r2SCAN gives Zr$_{3}$O$_{3}$N$_{2}$ (space group Cm, #8) a calculated minimum direct energy gap of 3.43 eV.
MS2 predicts that Al2TeSe4 (space group I4/m) has a directionally averaged hole effective mass (harmonic mean) of 0.969 m_e.
r2SCAN gives La2Pt4Ga3As (space group P-4m2) a spectral width of the hyperbolic regime of 0.00 eV and an interband ε$_{2}$ averaged over 800–2500 nm of 40.
r2SCAN gives MgTiCo4 intermetallic (space group F-43m, cubic) a Co–Co nearest-neighbor distance of 2.37 Å, a minimum Mg–Co interatomic distance of 2.79 Å and a minimum Ti–Co interatomic distance of 2.79 Å.
Boltzmann equation in the hybrid HSE06 predicts that ZnP$_{2}$N$_{4}$ (space group I-4, #82) (temperature: 300) has a HSE06-BTE ⟨κ$_{l}$⟩ at room temperature of 34.98 W/m-K, a phonon thermal conductivity κ$_{ph}$ at room temperature in the direction of poorest heat conduction, calculated with HSE06 of 32.8 W/m-K, a κ$_{ph}$ anisotropy ratio (max/min, 300 K, HSE06-BTE) of 1.20, a mean ratio of phonon linewidth to phonon frequency at room temperature from the Boltzmann equation with HSE06 force constants of 0.70 % and a HSE06 BTE fraction of phonon thermal conductivity arising from intermode tunneling at room temperature of 0.00 %.
HSE06 predicts that holes in YAG (Y3Al5O12) (space group Ia-3d) has a peak τ-scaled power factor σS²/τ at room temperature of 9.8 ×10¹⁰ W/(m K² s), a peak τ-scaled power factor σS²/τ at 600 K of 13 ×10¹⁰ W/(m K² s) and a peak τ-scaled power factor σS²/τ at 900 K of 13 ×10¹⁰ W/(m K² s).
LDA gives Mg$_{2}$Cd$_{3}$ZnS$_{6}$ (space group C222, #21) a volume per atom of 22.7 A^3/atom.
HSE06 gives Na$_{3}$Y$_{2}$MnO$_{6}$ (space group C2/m, #12) a magnitude of the largest Mn magnetic moment within atomic spheres of 3.40 Bohr magnetons.
r2SCAN+D3(BJ) predicts that a 2D sheet of AgAuCl$_{4}$ (space group C2/c, #15) (1 layer) has a surface electron affinity of 5.90 eV.
r2SCAN gives Ta$_{3}$V$_{7}$Si$_{6}$ (space group P-62m, #189) a DOS at E$_{F}$ of 0.54 per eV per atom.
r2SCAN predicts that a (001)-oriented surface of Ca$_{2}$NiZn (space group P2$_{1}$/m, #11) (outermost layer Ca, subsurface Zn) has a surface energy σ of 0.80 J/m².
r2SCAN+rVV10 with HSE06 band edges predicts that rhombohedral BaTiF$_{6}$(10-10) covered by bcc Ra(100) (remark: this method failed a lab check: a barrier's change between two metals on one substrate) has a φ$_{Bn}$ of 0.30 eV and a φ$_{Bp}$ of 6.34 eV.
r2SCAN with hybrid band edges predicts that amorphous Ge0.8Mg0.2O1.8 on GaN (remark: a learned potential made the glass) has a VBO (barrier for holes) of 1.786 eV.
r2SCAN gives BeCd$_{3}$Te$_{4}$ (space group P-43m, #215) a longitudinal acoustic velocity (polycrystalline average) of 3.501 km s⁻¹, a S-wave velocity of the polycrystalline material of 1.794 km s⁻¹ and a Debye temperature Θ$_{D}$ from the average sound velocity of 189.1 K.
PET-OMat-S (machine-learned potential) gives Ni$_{3}$InSn$_{2}$ (space group P6/mmm, #191) (+1.5% biaxial strain in the (0001) plane) (remark: without LO-TO splitting) a highest phonon wavenumber at q = 0 (without LO–TO splitting) of 244 cm-1.
r2SCAN+rVV10 gives C$_{16}$H$_{6}$Cu$_{2}$N$_{16}$ (space group P2$_{1}$/c, #14) an incompressibility of 17 GPa.